We ran r2SCAN on Ba3Pd4Zn7 (C2/m) and found that its Ba-5d N(E_F) per eV per Ba atom is 0.65, its Pd-4d N(E_F) per eV per Pd atom is 0.15 and its Zn-3d N(E_F) per eV per Zn atom is 0.006.
We ran r2SCAN on RhAgZn2 (P4/mmm) and found that its electric field gradient (EFG) V_zz at rhodium nuclei is 1.80 ×10²¹ V/m², its (V_xx − V_yy)/V_zz at the Rh site is 0.00, its electric field gradient (EFG) V_zz at silver nuclei is 11.2 ×10²¹ V/m², its (V_xx − V_yy)/V_zz at the Ag site is 0.00, its electric field gradient (EFG) V_zz at zinc nuclei is 4.60 ×10²¹ V/m² and its (V_xx − V_yy)/V_zz at the Zn site is 0.01.
We ran r2SCAN on K2CuH2F8 (P21/c) and found that its net magnetization is 0.08 μ_B/atom.
We ran r2SCAN+U on Ba2Cu5F14 (C2/c) and found that its distance to the convex hull is 0.0 meV per atom and its D_calc is 5.16 g/cm^3.
When a (100)-oriented Ir3Ge7 surface (Im-3m) (top layer a half layer of Ge, then IrGe4) is calculated with r2SCAN, the mean in-plane tensile surface stress is 0.0 N/m.
When EuAu3 (Cmcm) is calculated with r2SCAN, the Bader partial charge averaged over Eu sites is 1.49 e and the Bader partial charge averaged over Au sites is -0.50 e.
We ran SOGGA11 on Ga4Al3P3Sb4 (R3m) and found that its E_f is -0.20 eV atom⁻¹.
We ran r2SCAN on CsIrV2O8 (P-3) and found that its net magnetization is 0.17 μ_B/atom.